Simulation summary

monoclinic C<sub>2</sub>H<sub>4</sub>BrN<sub>3</sub> (P2<sub>1</sub>/c) / r2SCAN+rVV10 / principal EFG component V<sub>zz</sub> at the Br site 5.65 ×10²¹ V/m² / EFG asymmetry parameter η at the Br site 0.68 / magnitude of C<sub>Q</sub>(Br) 42.1 MHz / maximum bromine nuclear quadrupole resonance (NQR) frequency 22.6 MHz
monoclinic NbInNiSe<sub>3</sub> (P2<sub>1</sub>/m) / DFT-r2SCAN / principal EFG component V<sub>zz</sub> at the Ni site 2.11 ×10²¹ V/m² / EFG asymmetry parameter η at the Ni site 0.28 / magnitude of C<sub>Q</sub>(Ni) 8.27 MHz / maximum nickel nuclear quadrupole resonance (NQR) frequency 4.19 MHz / principal EFG component V<sub>zz</sub> at the In site 4.97 ×10²¹ V/m² / EFG asymmetry parameter η at the In site 0.93
monoclinic ReK<sub>4</sub>CsO<sub>6</sub> (C2/m) / DFT-r2SCAN / principal EFG component V<sub>zz</sub> at the Cs site -27.9 ×10²¹ V/m² / EFG asymmetry parameter η at the Cs site 0.21 / magnitude of C<sub>Q</sub>(Cs) 2.32 MHz / maximum cesium nuclear quadrupole resonance (NQR) frequency 0.494 MHz / principal EFG component V<sub>zz</sub> at the Re site 2.15 ×10²¹ V/m² / EFG asymmetry parameter η at the Re site 0.54
tetragonal Rh<sub>5</sub>Co<sub>4</sub> (I4/mmm) / DFT-r2SCAN / principal EFG component V<sub>zz</sub> at the Co site 0.44 ×10²¹ V/m² / EFG asymmetry parameter η at the Co site 0.51 / magnitude of C<sub>Q</sub>(Co) 4.43 MHz / maximum cobalt nuclear quadrupole resonance (NQR) frequency 0.924 MHz
orthorhombic Ni<sub>5</sub>MgLa<sub>12</sub> (Immm) / DFT-r2SCAN / principal EFG component V<sub>zz</sub> at the Mg site -0.55 ×10²¹ V/m² / EFG asymmetry parameter η at the Mg site 0.04 / magnitude of C<sub>Q</sub>(Mg) 2.65 MHz / maximum magnesium nuclear quadrupole resonance (NQR) frequency 0.796 MHz
perovskite thulium nickelate (Pnma) / r2SCAN+U / principal EFG component V<sub>zz</sub> at the Ni site -0.90 ×10²¹ V/m² / EFG asymmetry parameter η at the Ni site 0.62 / magnitude of C<sub>Q</sub>(Ni) 3.51 MHz / maximum nickel nuclear quadrupole resonance (NQR) frequency 1.86 MHz
cubic Ir<sub>2</sub>ZnS<sub>4</sub> (Fd-3m) / DFT-r2SCAN / principal EFG component V<sub>zz</sub> at the Zn site 0.00 ×10²¹ V/m² / principal EFG component V<sub>zz</sub> at the S site 0.59 ×10²¹ V/m² / EFG asymmetry parameter η at the S site 0.00 / magnitude of C<sub>Q</sub>(S) 0.998 MHz / maximum sulfur nuclear quadrupole resonance (NQR) frequency 0.499 MHz
Hf2IrAl3 (P63/mmc) / DFT-r2SCAN / principal EFG component V<sub>zz</sub> at the Al site -1.27 ×10²¹ V/m² / EFG asymmetry parameter η at the Al site 0.19 / magnitude of C<sub>Q</sub>(Al) 4.52 MHz / maximum aluminum nuclear quadrupole resonance (NQR) frequency 1.35 MHz
cubic Al<sub>20</sub>Ti<sub>2</sub>La (Fd-3m) / DFT-r2SCAN / principal EFG component V<sub>zz</sub> at the La site 0.00 ×10²¹ V/m² / principal EFG component V<sub>zz</sub> at the Ti site -2.73 ×10²¹ V/m² / EFG asymmetry parameter η at the Ti site 0.00 / magnitude of C<sub>Q</sub>(Ti) 16.3 MHz / maximum titanium nuclear quadrupole resonance (NQR) frequency 3.50 MHz
monoclinic Sn<sub>2</sub>PbCl<sub>6</sub> (P2<sub>1</sub>/c) / r2SCAN+rVV10 / principal EFG component V<sub>zz</sub> at the Pb site 17.5 ×10²¹ V/m² / EFG asymmetry parameter η at the Pb site 0.14 / principal EFG component V<sub>zz</sub> at the Sn site -9.02 ×10²¹ V/m² / EFG asymmetry parameter η at the Sn site 0.11
Ti5Al2Sn (I4/mmm) / DFT-r2SCAN / principal EFG component V<sub>zz</sub> at the Al site -2.11 ×10²¹ V/m² / EFG asymmetry parameter η at the Al site 0.00 / magnitude of C<sub>Q</sub>(Al) 7.48 MHz / maximum aluminum nuclear quadrupole resonance (NQR) frequency 2.24 MHz / principal EFG component V<sub>zz</sub> at the Sn site 1.03 ×10²¹ V/m² / EFG asymmetry parameter η at the Sn site 0.00
hexagonal Al<sub>2</sub>RuHf<sub>6</sub> (P-62m) / DFT-r2SCAN / principal EFG component V<sub>zz</sub> at the Ru site 15.7 ×10²¹ V/m² / EFG asymmetry parameter η at the Ru site 0.00 / magnitude of C<sub>Q</sub>(Ru) 174 MHz / maximum ruthenium nuclear quadrupole resonance (NQR) frequency 52.3 MHz / principal EFG component V<sub>zz</sub> at the Al site 3.19 ×10²¹ V/m² / EFG asymmetry parameter η at the Al site 0.00
monoclinic MnCuKS<sub>3</sub> (P2<sub>1</sub>/m) / DFT-r2SCAN / principal EFG component V<sub>zz</sub> at the K site -1.56 ×10²¹ V/m² / EFG asymmetry parameter η at the K site 0.87 / magnitude of C<sub>Q</sub>(K) 2.28 MHz / maximum potassium nuclear quadrupole resonance (NQR) frequency 1.27 MHz / principal EFG component V<sub>zz</sub> at the Cu site 1.92 ×10²¹ V/m² / EFG asymmetry parameter η at the Cu site 0.95
Tl2Ac2Ti3O10 (I4/mmm) / r2SCAN+rVV10 / principal EFG component V<sub>zz</sub> at the Tl site 8.79 ×10²¹ V/m² / EFG asymmetry parameter η at the Tl site 0.00 / principal EFG component V<sub>zz</sub> at the Ac site 2.72 ×10²¹ V/m² / EFG asymmetry parameter η at the Ac site 0.00
orthorhombic SnNiBa (Pnma) / DFT-r2SCAN / principal EFG component V<sub>zz</sub> at the Ba site -6.99 ×10²¹ V/m² / EFG asymmetry parameter η at the Ba site 0.10 / magnitude of C<sub>Q</sub>(Ba) 39.9 MHz / maximum barium nuclear quadrupole resonance (NQR) frequency 20.0 MHz / principal EFG component V<sub>zz</sub> at the Ni site -2.75 ×10²¹ V/m² / EFG asymmetry parameter η at the Ni site 0.90
monoclinic CuIr<sub>2</sub>Mg<sub>8</sub> (C2/m) / DFT-r2SCAN / principal EFG component V<sub>zz</sub> at the Cu site 2.61 ×10²¹ V/m² / EFG asymmetry parameter η at the Cu site 0.82 / magnitude of C<sub>Q</sub>(Cu) 13.9 MHz / maximum copper nuclear quadrupole resonance (NQR) frequency 7.68 MHz
rhombohedral molybdic anhydride (R3c) / DFT-r2SCAN / principal EFG component V<sub>zz</sub> at the Mo site 5.15 ×10²¹ V/m² / EFG asymmetry parameter η at the Mo site 0.01 / magnitude of C<sub>Q</sub>(Mo) 2.74 MHz / maximum molybdenum nuclear quadrupole resonance (NQR) frequency 0.822 MHz / principal EFG component V<sub>zz</sub> at the O site 3.25 ×10²¹ V/m² / EFG asymmetry parameter η at the O site 0.63
orthorhombic Pu<sub>2</sub>PdCsS<sub>4</sub> (Cmcm) / DFT-r2SCAN / principal EFG component V<sub>zz</sub> at the Cs site -5.16 ×10²¹ V/m² / EFG asymmetry parameter η at the Cs site 0.89 / magnitude of C<sub>Q</sub>(Cs) 0.428 MHz / maximum cesium nuclear quadrupole resonance (NQR) frequency 0.084 MHz
CoIrSi (Pnma) / DFT-r2SCAN / principal EFG component V<sub>zz</sub> at the Co site 2.92 ×10²¹ V/m² / EFG asymmetry parameter η at the Co site 0.69 / magnitude of C<sub>Q</sub>(Co) 29.7 MHz / maximum cobalt nuclear quadrupole resonance (NQR) frequency 6.04 MHz / principal EFG component V<sub>zz</sub> at the Si site 3.25 ×10²¹ V/m² / EFG asymmetry parameter η at the Si site 0.04
tetragonal Rh<sub>2</sub>BaB<sub>2</sub>N (I4/mmm) / DFT-r2SCAN / principal EFG component V<sub>zz</sub> at the B site -1.40 ×10²¹ V/m² / EFG asymmetry parameter η at the B site 0.00 / magnitude of C<sub>Q</sub>(B) 1.37 MHz / maximum boron nuclear quadrupole resonance (NQR) frequency 0.685 MHz / principal EFG component V<sub>zz</sub> at the N site 1.27 ×10²¹ V/m² / EFG asymmetry parameter η at the N site 0.00
trigonal Pt<sub>2</sub>RhYGe<sub>2</sub> (P-3m1) / DFT-r2SCAN / principal EFG component V<sub>zz</sub> at the Y site -2.03 ×10²¹ V/m² / EFG asymmetry parameter η at the Y site 0.00 / principal EFG component V<sub>zz</sub> at the Ge site 9.44 ×10²¹ V/m² / EFG asymmetry parameter η at the Ge site 0.00 / magnitude of C<sub>Q</sub>(Ge) 44.7 MHz / maximum germanium nuclear quadrupole resonance (NQR) frequency 7.45 MHz
triclinic C<sub>24</sub>H<sub>22</sub>FeN<sub>4</sub>O<sub>2</sub> (P-1) / r2SCAN+rVV10 / principal EFG component V<sub>zz</sub> at the Fe site 11.6 ×10²¹ V/m² / EFG asymmetry parameter η at the Fe site 0.15 / principal EFG component V<sub>zz</sub> at the O site -14.9 ×10²¹ V/m² / EFG asymmetry parameter η at the O site 0.26 / magnitude of C<sub>Q</sub>(O) 9.22 MHz / maximum oxygen nuclear quadrupole resonance (NQR) frequency 2.73 MHz
Sr2MgPt2In3 (Cm) / DFT-r2SCAN / principal EFG component V<sub>zz</sub> at the Mg site 1.80 ×10²¹ V/m² / EFG asymmetry parameter η at the Mg site 0.26 / magnitude of C<sub>Q</sub>(Mg) 8.67 MHz / maximum magnesium nuclear quadrupole resonance (NQR) frequency 2.57 MHz
monoclinic CrAgNa<sub>2</sub>Cl<sub>6</sub> (P2<sub>1</sub>/c) / r2SCAN+U / principal EFG component V<sub>zz</sub> at the Cr site 0.35 ×10²¹ V/m² / EFG asymmetry parameter η at the Cr site 0.77 / magnitude of C<sub>Q</sub>(Cr) 1.27 MHz / maximum chromium nuclear quadrupole resonance (NQR) frequency 0.693 MHz
orthorhombic SnNa<sub>2</sub>K<sub>3</sub>P<sub>3</sub> (Cmce) / r2SCAN+rVV10 / principal EFG component V<sub>zz</sub> at the Sn site -7.30 ×10²¹ V/m² / EFG asymmetry parameter η at the Sn site 0.77
K2NpSnCl8 (P2/m) / r2SCAN+U / principal EFG component V<sub>zz</sub> at the K site 1.36 ×10²¹ V/m² / EFG asymmetry parameter η at the K site 0.60 / magnitude of C<sub>Q</sub>(K) 1.99 MHz / maximum potassium nuclear quadrupole resonance (NQR) frequency 1.05 MHz / principal EFG component V<sub>zz</sub> at the Sn site -18.8 ×10²¹ V/m² / EFG asymmetry parameter η at the Sn site 0.21
monoclinic Ni<sub>3</sub>TeO<sub>8</sub> (P2) / r2SCAN+U / principal EFG component V<sub>zz</sub> at the Te site -2.05 ×10²¹ V/m² / EFG asymmetry parameter η at the Te site 0.77
ScCoIn (Cmcm) / DFT-r2SCAN / principal EFG component V<sub>zz</sub> at the Sc site -0.73 ×10²¹ V/m² / EFG asymmetry parameter η at the Sc site 0.03 / magnitude of C<sub>Q</sub>(Sc) 3.86 MHz / maximum scandium nuclear quadrupole resonance (NQR) frequency 0.828 MHz / principal EFG component V<sub>zz</sub> at the Co site 2.42 ×10²¹ V/m² / EFG asymmetry parameter η at the Co site 0.09
Mg5VRh6 (Cmmm) / DFT-r2SCAN / principal EFG component V<sub>zz</sub> at the V site 0.61 ×10²¹ V/m² / EFG asymmetry parameter η at the V site 0.21 / magnitude of C<sub>Q</sub>(V) 0.764 MHz / maximum vanadium nuclear quadrupole resonance (NQR) frequency 0.163 MHz
Zr6In2N (Fm-3m) / DFT-r2SCAN / principal EFG component V<sub>zz</sub> at the Zr site -13.6 ×10²¹ V/m² / EFG asymmetry parameter η at the Zr site 0.00 / magnitude of C<sub>Q</sub>(Zr) 57.7 MHz / maximum zirconium nuclear quadrupole resonance (NQR) frequency 17.3 MHz / principal EFG component V<sub>zz</sub> at the In site 0.00 ×10²¹ V/m² / principal EFG component V<sub>zz</sub> at the N site 0.00 ×10²¹ V/m²
trigonal RhCdTlCl<sub>6</sub> (P312) / r2SCAN+rVV10 / principal EFG component V<sub>zz</sub> at the Tl site -6.79 ×10²¹ V/m² / EFG asymmetry parameter η at the Tl site 0.00 / principal EFG component V<sub>zz</sub> at the Cd site 3.24 ×10²¹ V/m² / EFG asymmetry parameter η at the Cd site 0.00 / principal EFG component V<sub>zz</sub> at the Rh site 0.29 ×10²¹ V/m² / EFG asymmetry parameter η at the Rh site 0.00
monoclinic CoCl<sub>2</sub>·6H<sub>2</sub>O (C2/m) / r2SCAN+U+rVV10 / principal EFG component V<sub>zz</sub> at the Co site -11.0 ×10²¹ V/m² / EFG asymmetry parameter η at the Co site 0.66 / magnitude of C<sub>Q</sub>(Co) 111 MHz / maximum cobalt nuclear quadrupole resonance (NQR) frequency 22.8 MHz / principal EFG component V<sub>zz</sub> at the Cl site 5.19 ×10²¹ V/m² / EFG asymmetry parameter η at the Cl site 0.04